Computed values

Formula & Space group & Theory & Colour CIELAB (L*) & Colour CIELAB (a*) & Colour CIELAB (b*) & Colour CIELAB (C*) \\
\hline
Zr2FeZn3 & R-3m & r²SCAN & 78 & 2 & 6 & 7 \\
As1 La4 N1 Se2 & P2/m, #10 & r2SCAN+rVV10 & 52 & -9 & -9 & 13 \\
Ca$_3$Pd$_7$Ga$_4$ & C2/m & r²SCAN & 80 & 1 & 4 & 4 \\
Pd$_4$Pt$_5$Cu$_2$ & C2/m & r²SCAN & 88 & 0.00 & 5 & 5 \\
LaRu$_3$B$_2$ & P6/mmm & r²SCAN & 72 & 8 & 0.00 & 8 \\
Zn$_3$Ga & P2$_1$/m & r²SCAN & 90 & 1 & -3 & 3 \\
CaMg2In9 & P4/mmm & r²SCAN & 94 & 0.00 & 2 & 2 \\
Mg$_8$Ag$_6$Sn & R-3 & r²SCAN & 85 & 2 & 0.00 & 2 \\
Pr$_2$Ni$_2$Cd & P4/mbm & r²SCAN & 83 & -1 & 2 & 3 \\
Pd$_2$TiTe$_6$ & C2/m & r2SCAN+rVV10 & 76 & 3 & -3 & 4 \\
LiPdPb & P6$_3$/mmc & r²SCAN & 83 & 8 & 7 & 10 \\
Pd7AlGe2 & I4/mmm & r²SCAN & 82 & 0.00 & 6 & 6 \\